Computed values

r2SCAN+U shifted to the HSE06 gap predicts that LiInCr4O8 [F-43m] has a direct-transition absorption onset at α = 10 × 10⁴ cm⁻¹ of 4.67 eV, an α_direct at λ = 589 nm of 0.00 per μm and a photovoltaic efficiency limit of a 0.5 μm film from direct optical transitions of 0.0 %.
r2SCAN+rVV10 gives trigonal Ag2F(01-11) deposited on cubic CaO(100) (remark: this method failed a lab check: work of separation) an interfacial work of separation of 0.924 J/m2.
r2SCAN+rVV10 gives monoclinic TlAsBr3 [C2/m] an average net Bader charge per Tl atom of 0.68 e, an average net Bader charge per As atom of 0.69 e and an average net Bader charge per Br atom of -0.45 e.
r2SCAN+U predicts that monoclinic nickel cobalt cyclotetraphosphate [C2/c] has a Ni root mean square displacement (1D RMSD) at 298 K of 0.074 Å, a Co root mean square displacement (1D RMSD) at 298 K of 0.079 Å, a P root mean square displacement (1D RMSD) at 298 K of 0.073 Å and an O root mean square displacement (1D RMSD) at 298 K of 0.102 Å.
r2SCAN with HSE06's shift predicts that a-Ge31As12Te47Se10 (remark: a learned potential made the glass) has an index of refraction (n) for 1550 nm light of 4.009.
r2SCAN+rVV10 with HSE06 band edges gives I4/mmm TiAl3(101) on P63mc CdSe(11-20) (remark: this method failed a lab check: a barrier's change between two metals on one substrate) an electron injection barrier of -0.185 eV and a hole injection barrier of 1.64 eV.
r2SCAN meta-GGA gives tetragonal Co4Ni5 intermetallic [I4/mmm] a ΔH_f of 0.00 eV/atom.
r2SCAN meta-GGA predicts that Cs2MoI6 [Fm-3m] has a Curie–Weiss temperature of 200 K.
r2SCAN+rVV10 predicts that haydeeite (Cu3Mg(OH)6Cl2) has a highest phonon frequency ω_max of 3644 cm-1, a highest longitudinal-optic mode frequency at the Brillouin zone centre of 3644 cm-1, an average phonon frequency of 778 cm-1, a θ_D (from mean phonon frequency) of 1493 K, a width of the largest phonon bandgap of 2579 cm-1 and a zero-point vibrational energy of 144.7 meV/atom.
HSE06 + SOC predicts that holes in tetragonal copper gallium aluminum selenide (Cu2GaAlSe4) [I-4] has a thermoelectric power (TEP) at 900 K with doping of 1e+18 per cubic centimetre of 707 uV/K, a thermoelectric power (TEP) at 900 K with doping of 1e+19 per cubic centimetre of 509 uV/K, a thermoelectric power (TEP) at 900 K with doping of 1e+20 per cubic centimetre of 318 uV/K and a thermoelectric power (TEP) at 900 K with doping of 1e+21 per cubic centimetre of 156 uV/K.
HSE06 hybrid DFT gives monoclinic rubidium plutonium titanium bromide (RbPuTiBr6) [Cc] a calculated smallest valence-to-conduction band separation at the same k-point of 1.67 eV.
r2SCAN+rVV10 predicts that rhombohedral cesium silver antimonide (Cs3Ag3Sb2) [R-3m] has an average net Bader charge per Cs atom of 0.72 e, an average net Bader charge per Ag atom of -0.23 e and an average net Bader charge per Sb atom of -0.74 e.
r2SCAN meta-GGA gives RhIrGe2 [P21/m] a mean Bader basin volume V_Bader of Rh of 16.6 Å³, a mean Bader basin volume V_Bader of Ir of 18.6 Å³ and a mean Bader basin volume V_Bader of Ge of 13.2 Å³.
optB88-vdW predicts that a (110)-oriented surface of tetragonal La3Cu intermetallic [P4/mmm] (5.1 Å film) has a WF of 2.96 eV.
r2SCAN+rVV10 predicts that rhombohedral BiI3(0001) deposited on rhombohedral RbHoSe2(0001) has an interfacial work of separation of 0.231 J/m2, a minimum atom–atom distance between film and substrate of 3.78 Å and an interfacial dipole energy of 2.03 eV.
r2SCAN meta-GGA gives MoPdPt4 [C2/m] an unscreened intraband plasma energy of 4.52 eV, a minimum unscreened ħω_p over polarizations of 3.96 eV, a negative of the ratio of the real to the imaginary part of the permittivity at 633 nm of 0.17, a solar energy absorption of an opaque layer of 29 %, a visible light transmittance of a 10 nm film of 9 % and a width of the photon-energy range with hyperbolic dispersion of 0.00 eV.